First-principles data

At the v2-sregTM level, MnSnAl (P42/mmc) shows an electronic DOS in a window of about ±0.2 eV centered on the Fermi energy of 0.517 states/eV per atom, a spin polarization near the Fermi level of -4.85 % and a maximum site-projected spin moment of 1.983 μB.
At the DFT (r2SCAN) level, tetragonal V5Ni4P4 (No. 87) shows a V 3d partial density of states at the Fermi level per eV per V atom of 0.95, a Ni 3d partial density of states at the Fermi level per eV per Ni atom of 0.52 and a P 3p partial density of states at the Fermi level per eV per P atom of 0.080.
According to revTPSS, orthorhombic Co2Ni3Si10 (No. 71) has a computed band gap of 0.00 eV.
At the DFT (r2SCAN) level, tetragonal Y4Ir (No. 87) shows a largest spin magnetic moment in an atom-centered sphere of 0.10 μB and an E(best non-AM order) − E(best AM order) of -13 meV per magnetic atom.
At the r²SCAN with spin–orbit coupling level, trigonal CaCd2As2 (No. 164) (remark: The undoped crystal's own electrons and holes change the coefficient by 10 μV/K or more up to 10¹⁸ per cm³ at 900 K, and the second set's often at heavier doping and lower temperature too. Those values hang on the gap, and on giving electrons and holes the same relaxation time. r2SCAN usually makes a gap too narrow. HSE06 gives these bands a gap of 0.87 eV) shows an a-axis electrical conductivity per relaxation time σ/τ of the undoped material at 600 K of 0.0044 ×10¹⁸ per Ω m s, an a-axis electrical conductivity per relaxation time σ/τ of the undoped material at 900 K of 0.081 ×10¹⁸ per Ω m s, an undoped electrical conductivity over relaxation time along the c axis at 600 K of 0.0017 ×10¹⁸ per Ω m s and an undoped electrical conductivity over relaxation time along the c axis at 900 K of 0.029 ×10¹⁸ per Ω m s.
At the DFT (PBEsol) level, a (100)-oriented surface of tetragonal vanadium digermanide (VGe2) (No. 139) (8.1 Å thin film) shows a vacuum work function of 4.53 eV.
According to r²SCAN+U, monoclinic RbWO(P2O7) (No. 14) has a μ_W of 0.35 μB.
At the DFT (r2SCAN) level, ScCoNiAl (F-43m) shows a bulk modulus K of 134 GPa.
According to r²SCAN with spin–orbit coupling, monoclinic Rb2Zr6O13 (No. 12) has a hole-band spin splitting of 0.00 meV, a valence-band spin-splitting strength αv of 0.00 eV Å, a spin-splitting energy ΔE (CB) of 0.00 meV and a spin-splitting coefficient αCB of 0.00 eV Å.
At the hybrid DFT (HSE06) level, the N(1s) photoemission peak of gamma-tantalum oxide nitride shows a binding energy below the valence band edge of 393.64 eV.
According to PBEsol+DMFT, hexagonal CrSn2 (No. 180) (+1.5% equibiaxial strain in (0001)) has a largest long-lived d-shell local moment in the paramagnetic state of 3.484 μB and a highest instantaneous on-site magnetic moment of the d electrons of 3.740 μB.
At the DFT (r2SCAN) level, PuNbO4 (C2/c) shows a volume per atom of 13.1 A^3/atom.
At the r²SCAN with HSE06 band edges level, a Mg substitutional on Sc in monoclinic La2ScAlO6 (No. 14) (growth conditions most conducive to defect formation) shows a formation energy in the -1 charge state with the Fermi level at the valence band maximum of 1.83 eV.
At the r²SCAN with spin–orbit coupling level, KPt2S3 (R-3m) (remark: The undoped crystal's own electrons and holes change the coefficient by 10 μV/K or more up to 10¹⁸ per cm³ at 900 K, and the second set's often at heavier doping and lower temperature too. Those values hang on the gap, and on giving electrons and holes the same relaxation time. r2SCAN usually makes a gap too narrow. HSE06 gives these bands a gap of 2.03 eV) shows an intrinsic thermopower at 900 K of -602 uV/K.
At the mBEEF level, tetragonal KTiF2Cl2 (No. 123) shows an electronic DOS in a window of about ±0.2 eV centered on the Fermi energy of 0.331 states/eV per atom, a spin polarization near the Fermi level of 100 % and a maximum site-projected spin moment of 0.959 μB.
At the DFT (r2SCAN) level, TbPd2Si (Pnma) shows a Bader volume averaged over Tb sites of 16.2 Å^3, a Bader volume averaged over Pd sites of 19.7 Å^3 and a Bader volume averaged over Si sites of 14.6 Å^3.
According to DFT (r2SCAN), tetragonal Au2CuGe (No. 123) has an avg. Bader charge (Au) of -0.41 e, an avg. Bader charge (Cu) of 0.38 e and an avg. Bader charge (Ge) of 0.43 e.
According to DFT (r2SCAN), orthorhombic MgNi5B2 (No. 71) has an optical absorption per unit volume of a small spherical particle in water between 400 and 700 nm of 18 μm²/μm³ and an optical absorption per unit volume of a small spherical particle in water between 700 and 1350 nm of 4.2 μm²/μm³.
At the DFT (r2SCAN) level, Zr4In2BN (P-3m1) shows an indium electric field gradient (Vzz) of -26.5 ×10²¹ V/m², an EFG asymmetry parameter η at the In site of 0.00, an In quadrupolar coupling constant CQ (absolute value) of 495 MHz, a highest zero-field quadrupole resonance frequency of the In nuclei of 82.4 MHz, a boron electric field gradient (Vzz) of 0.19 ×10²¹ V/m² and an EFG asymmetry parameter η at the B site of 0.00.
According to r²SCAN+rVV10 with HSE06 band edges, P-4m2 InGaP2(100) [zincblende (110)] on Fm-3m PbSe(100) has a valence band offset ΔEv (positive if lower in PbSe) of -0.350 eV.
According to DFT (r2SCAN), hexagonal AuTaS2 (No. 187) (remark: may be too low, without LO-TO splitting) has a highest phonon frequency ω_max of 460 cm^-1.
At the DFT (r2SCAN) level, rhombohedral YMg3Co8 (No. 160) shows a bulk resistivity times mean free path along the axis where the product is largest of 18.1 ×10⁻¹⁶ Ω m² and a degree of spin polarization of the current of 50 %.
According to DFT (r2SCAN), tetragonal Sn5As4S (No. 139) has a G of 36.2 GPa, a Young's modulus of 92.3 GPa, a Poisson ratio of 0.27, a ρ of 6.44 g cm⁻³, a bulk modulus of elasticity of 68.3 GPa and an AU of 0.68.
According to r²SCAN with spin–orbit coupling, electrons in Ba2Mg2Sb3 (C2/m) (remark: The undoped crystal's own electrons and holes change the coefficient by 10 μV/K or more up to 10¹⁹ per cm³ at 600 K and up to 10¹⁹ at 900 K, and the second set's often at heavier doping and lower temperature too. Those values, of which some even have their sign reversed, hang on the gap, and on giving electrons and holes the same relaxation time. r2SCAN usually makes a gap too narrow. HSE06 gives these bands a gap of 0.68 eV) has a Seebeck coefficient at 900 K and a carrier concentration of 1e+18 cm⁻³ of 24 uV/K, a Seebeck coefficient at 900 K and a carrier concentration of 1e+19 cm⁻³ of -142 uV/K, a Seebeck coefficient at 900 K and a carrier concentration of 1e+20 cm⁻³ of -210 uV/K and a Seebeck coefficient at 900 K and a carrier concentration of 1e+21 cm⁻³ of -64 uV/K.
At the DFT (r2SCAN) level, tetragonal Sr4PtTi3O12 (No. 83) shows an in-plane electron effective mass m*ab of 0.28 m₀.
According to r²SCAN+rVV10, orthorhombic Mn5TeCl9 (No. 18) has a G of 21 GPa and a Young's modulus of 55 GPa.
According to DFT (r2SCAN), rhombohedral ordered Ba0.25Sr0.25Ca0.5In (No. 166) has a barium electric field gradient (Vzz) of -0.20 ×10²¹ V/m², an EFG asymmetry parameter η at the Ba site of 0.00, a Ba quadrupolar coupling constant CQ (absolute value) of 1.15 MHz, a highest zero-field quadrupole resonance frequency of the Ba nuclei of 0.577 MHz, a strontium electric field gradient (Vzz) of -0.18 ×10²¹ V/m² and an EFG asymmetry parameter η at the Sr site of 0.00.
According to DFT (r2SCAN), LaIrP (I41md) has a dimensionless electron–phonon coupling (EPC) strength λ of 0.81, a percentage of the electron-phonon coupling constant λ from the three lowest branches of 29 %, a superconducting transition temperature of 5.4 K, a superconducting Tc from anisotropic theory of 5.4 K, a Tc^McMillan of 5.8 K and an Allen-Dynes superconducting critical temperature of 6.1 K. In experiments on it, the electron–phonon coupling constant is 0.67 and the superconducting temperature is 5.3 K.
At the DFT (r2SCAN) level, cubic Sr3B2N4 (No. 221) shows a volume per atom of 16.5 A^3/atom.
According to r²SCAN with HSE06 band edges, N on O's site in BaPd(PO4)2 (C2/m) (site 8j at 0.01 0.26 0.31, in equilibrium with the phases into which the crystal would decompose) has a formation energy in the +1 charge state with the Fermi level at the valence band maximum of 4.61 eV, a formation energy in the 0 charge state with the Fermi level at the valence band maximum of 5.01 eV and a formation energy in the -1 charge state with the Fermi level at the valence band maximum of 7.45 eV.
At the DFT (r2SCAN) level, MgNb2Pt9 (P4/mmm) shows a L* of 81, a redness (a*) of 0.00, a CIELAB b* (+ yellow, − blue) of -4 and a chroma C* of 4.
At the DFT (r2SCAN) level, antiperovskite Sc3InN shows a bulk modulus K of 113 GPa.